Simulation summary

NbTa₂N₃ [P-6] / DFT (PBE) / volume of the conventional unit cell 69.08 Å³ / number of formula units Z 1
CrScN₂ [C2/m] / r2SCAN+rVV10 / unit cell volume (Z = 16) 639.4 Å³ / volume per atom 9.990 Å³
Sn2Ge2SeSTe2 [Pm] / rev-vdW-DF2 / unit-cell volume 216.6 Å³ / number of formula units Z 1 / volume per atom 27.07 Å³
Li2MnN2 [P-3m1] / DFT (r2SCAN) / volume of the conventional unit cell (5 atoms) 41.33 Å³
IrRuSr₄O₈ [C2/m] / DFT (PBEsol) / volume of the conventional unit cell 379.3 Å³ / number of atoms in the cell 28
MoSc₂O₆ [P321] / DFT (r2SCAN) / unit-cell volume 314.0 Å³ / number of atoms in the cell 27
CuZn₂La₂ [C2/m] / HISS / volume of the conventional unit cell 479.9 Å³ / number of atoms in the cell 20
SrCu2S2 [P-3m1] / DFT (r2SCAN) / unit cell volume 92.65 Å³ / number of formula units Z 1 / volume per atom 18.53 Å³
LuGdO₃ [R-3] / DFT (r2SCAN) / unit cell volume (hexagonal axes, Z = 6) 432.6 Å³
CoYAs [P6₃/mmc] / DFT (PBE) / unit cell volume 220.3 Å³ / number of formula units Z 4
InCu₄ [I4/m] / PET-OMAD-S (machine-learned potential) / cell volume V 131.7 Å³ / number of atoms in the cell 10
Fe₃Si (triiron silicide) [P6₃/mmc] / DFT (r2SCAN) / volume of the unit cell (8 atoms) 91.60 Å³